{"compound": "titanium ruthenium germanide Ti4RuGe", "space_group": "P21/m, monoclinic", "method": "r2SCAN", "atomic volume [A^3/atom]": 15}